Simulation summary

## LuCo (Pm-3m)
MS-PBEl results
volume of the conventional unit cell: 34.52 Å³
number of atoms in the cell: 2

## BaMgO2 (P3_121, No. 152)
HSE06 hybrid DFT results
unit cell volume: 202.8 Å³
number of atoms in the cell: 12
volume per atom: 16.90 Å³

## BaTl2MoWO8 (R3m, No. 160)
PET-OMAD-S (machine-learned potential) results
unit-cell volume (hexagonal axes): 693.0 Å³
number of atoms in the cell: 39

## alpha-PbO2-type SnO2 (Pbcn)
r2SCANh results
cell volume V (12 atoms): 140.9 Å³

## Mn2OTe (P3m1, No. 156)
DFT (PBE) results
volume of the conventional unit cell: 77.45 Å³
number of formula units Z: 1

## Sc5SnBi4 (I4/m, No. 87)
MACE-MPA-0 (machine-learned potential) results
conventional cell volume: 538.8 Å³
number of atoms in the cell: 20

## In3BAl2Sb6 (Pmm2, No. 25)
HSE06 hybrid DFT results
unit cell volume (12 atoms): 358.0 Å³

## TaSi3C4 (Amm2, No. 38)
DFT (PBEsol) results
unit cell volume (16 atoms): 181.4 Å³

## Janus SnSeS (P3m1)
r2SCAN+rVV10 results
unit cell volume: 74.01 Å³
number of formula units Z: 1

## PdPb2Sn2 (P2/c, No. 13)
DFT (PBE) results
unit cell volume: 268.3 Å³
number of formula units Z: 2

## CsRb3Pb4I12 (Pm)
DFT (PBEsol) results
conventional cell volume (20 atoms): 847.1 Å³

## Sc2Br5Cl (Cm, No. 8)
r2SCAN+D4 results
conventional cell volume: 484.8 Å³
number of formula units Z: 2
volume per atom: 30.30 Å³

## LiAgZnIn (F-43m, No. 216)
r2SCAN meta-GGA results
unit cell volume: 272.2 Å³
number of atoms in the cell: 16

## SnC9Si6 (P3m1)
PET-MAD-S 1.6 (machine-learned potential) results
unit cell volume (16 atoms): 170.2 Å³

## Ba24Mn7SbO40 (Imm2, No. 44)
r2SCAN+U results
cell volume V (Z = 2): 2539 Å³

## Cd3ZnSe4 (P-43m, No. 215)
Stillinger-Weber (force field) results
cell volume V: 211.2 Å³
number of formula units Z: 1

## LiSr2AgO4 (P4/mmm, No. 123)
AM05 results
unit cell volume (Z = 1): 111.4 Å³

## CoGe2 (Cmce, No. 64)
r2SCAN meta-GGA results
unit cell volume: 338.9 Å³
number of atoms in the cell: 24
volume per atom: 14.12 Å³

## Sc6ReO12 (R-3)
HSE06 hybrid DFT results
unit cell volume (hexagonal axes): 642.5 Å³
number of atoms in the cell: 57

## LiO2Cl (P4_2/ncm, No. 138)
BEEF-vdW results
remark: doubtful: it relaxed to a cell whose proportions differ from the given one's by over 8%
volume of the unit cell (Z = 4): 250.6 Å³

## Sn2Ge3Si7 (P3m1, No. 156)
DFT (PBEsol) results
unit cell volume (12 atoms): 274.3 Å³

## Ir
DFT (PBE) results
unit-cell volume (4 atoms): 57.98 Å³

## Y3PdAl5 (P-62m)
DFT (PBEsol) results
unit cell volume (Z = 1): 181.4 Å³

## LaTaO4 (I-4m2, No. 119)
optB88-vdW results
volume of the unit cell: 198.1 Å³
number of atoms in the cell: 12

## CdGe4Se5 (I4/mmm, No. 139)
HSE12s results
volume of the unit cell (Z = 2): 446.1 Å³

## orthorhombic RuB2
MACE-MPA-0 (machine-learned potential) results
cell volume (Z = 2): 53.33 Å³

## GeO2 (Ibam, No. 72)
DFT (PBEsol) results
unit cell volume: 537.4 Å³
number of atoms in the cell: 36

## La4Pd3Zn (Pmm2, No. 25)
r2SCAN meta-GGA results
unit cell volume: 209.3 Å³
number of formula units Z: 1
volume per atom: 26.16 Å³

## BaWS4 (I4_1/a, No. 88)
r2SCAN+SOC results
conventional cell volume (24 atoms): 692.2 Å³
volume per atom: 28.84 Å³

## Rh2CuNiAl2 (Fmm2)
PET-OMat-S (machine-learned potential) results
unit-cell volume (24 atoms): 374.1 Å³

## HgCdSBr (Cmmm, No. 65)
DFT (PBEsol) results
volume of the conventional unit cell (32 atoms): 852.5 Å³

## monoclinic Ag2Te
SevenNet-l3i5 (machine-learned potential) results
cell volume V (12 atoms): 281.8 Å³